Calculated properties

compound  space group  theory  elastic Debye temperature [K]
AlMgPt₆  Fm-3m  EAM (force field)  255.9
ZnSrOTe  P6₃mc  DFT (PBEsol)  256.6
Sc3Sb2Se  Immm  r2SCAN meta-GGA  338.5
AgRb₅As₂  R-3m  WC  139.2
Sc₂Se₃ (scandium(III) selenide)  C2/c  r2SCAN meta-GGA  328.7
NbTaSrBaO₆  F-43m  SevenNet-l3i5 (machine-learned potential)  439.2
ordered Ga₀.₈Al₀.₂Sb  I-4m2  DFT (PBEsol)  260.9
NaKCs₂OAt₂  Immm  PET-MAD-S 1.6 (machine-learned potential)  107.6